Computed values

| Compound | Case | Functional | Phonon-limited resistivity at 300 K [μΩ cm] | experiment |
|---|---|---|---|---|
| osbornite (TiN) | [111] axis strained uniaxially by +2.4% | DFT (r2SCAN) | 18.2 | unstrained TiN (fcc, Fm-3m): resistivity = 21.7 μΩ cm (293 K) |